First-principles data

## NiPd6Au2 (Fmmm)
r²SCAN results
worst-axis resistivity scaling figure of merit ρ0 × λ: 11.4 ×10⁻¹⁶ Ω m²
transport spin polarization: 28 %

## BaSrRh2Ge2 (P4mm)
r2SCAN+rVV10 results
worst-axis resistivity scaling figure of merit ρ0 × λ: 32.3 ×10⁻¹⁶ Ω m²

## W3Al8 (C2/m)
r²SCAN results
worst-axis resistivity scaling figure of merit ρ0 × λ: 306 ×10⁻¹⁶ Ω m²

## La2Zn3Si6 (Cmcm)
r²SCAN results
worst-axis resistivity scaling figure of merit ρ0 × λ: 70.9 ×10⁻¹⁶ Ω m²

## PdAu14Sn (Amm2)
r²SCAN results
worst-axis resistivity scaling figure of merit ρ0 × λ: 14.7 ×10⁻¹⁶ Ω m²

## CaCu2BS4 (I-42m)
r²SCAN results
worst-axis resistivity scaling figure of merit ρ0 × λ: 28.4 ×10⁻¹⁶ Ω m²

## ThB4 (P4/mbm)
r²SCAN results
worst-axis resistivity scaling figure of merit ρ0 × λ: 19.9 ×10⁻¹⁶ Ω m²

## Ag3Zn2Al6 (R-3m)
r²SCAN results
worst-axis resistivity scaling figure of merit ρ0 × λ: 15.6 ×10⁻¹⁶ Ω m²

## Sr2YPtO6 (P2_1/c)
r²SCAN results
worst-axis resistivity scaling figure of merit ρ0 × λ: 47.8 ×10⁻¹⁶ Ω m²
transport spin polarization: -100 %

## Ca4SiSb (P4/mmm)
r²SCAN results
worst-axis resistivity scaling figure of merit ρ0 × λ: 34.1 ×10⁻¹⁶ Ω m²

## Ba5Al2Ge7 (C2/m)
r²SCAN results
worst-axis resistivity scaling figure of merit ρ0 × λ: 86.7 ×10⁻¹⁶ Ω m²

## Hf2AgAu (Pmma)
r²SCAN results
worst-axis resistivity scaling figure of merit ρ0 × λ: 25.5 ×10⁻¹⁶ Ω m²